{"compound": "Ir3CuAl4", "space_group": "P2/m, No. 10", "method": "DFT-r2SCAN", "cell volume [Å³]": 108.8, "number of atoms in the cell": 8, "volume per atom [Å³]": 13.59}